Calculated properties

trigonal AgGaTe2 [P3m1] was studied in MACE-MPA-0 (machine-learned potential), where its unit cell volume (Z = 1) equals 112.4 Å³ and its volume per atom equals 28.09 Å³.
Within DFT-r2SCAN, monoclinic HfZrSi2O8 [Cm] is found to have a unit cell volume of 278.8 Å³ and a number of formula units Z of 2.
Within DFT-r2SCAN, orthorhombic CsCdZn3As3 [Pmm2] is found to have a unit cell volume of 196.6 Å³ and a number of atoms in the cell of 8.
Within DFT-PBEsol, orthorhombic Au2CuAlTe4 [Aem2] is found to have a unit cell volume of 896.5 Å³ and a number of formula units Z of 4.
Within DFT-PBEsol, Ga3BN2P2 [P-4m2] is found to have a unit cell volume (Z = 1) of 106.7 Å³ and a volume per atom of 13.34 Å³.
Within DFT-r2SCAN, orthorhombic MoPd3Rh5 [Imm2] is found to have a unit cell volume (18 atoms) of 255.7 Å³.
Within DFT-r2SCAN, tetragonal Cr2B is found to have a unit cell volume (12 atoms) of 110.8 Å³.
ZB GaAs was studied in r²SCAN+D3, where its unit cell volume (8 atoms) equals 179.3 Å³ and its volume per atom equals 22.41 Å³.
Within DFT-PBEsol, tetragonal CaIr2SiP [I4mm] is found to have a unit cell volume (10 atoms) of 159.2 Å³ and a volume per atom of 15.92 Å³.
trigonal Ga4P2AsSb [P3m1] was studied in DFT-r2SCAN, where its unit cell volume equals 183.2 Å³, its number of atoms in the cell equals 8 and its volume per atom equals 22.90 Å³.
monoclinic SrCaSeS3 [C2] was studied in HSE06+D3, where its unit cell volume equals 266.8 Å³, its number of formula units Z equals 2 and its volume per atom equals 22.23 Å³.
Within AM05, tetragonal WPt3Zn2 [P4/mmm] is found to have a unit cell volume (Z = 1) of 85.94 Å³.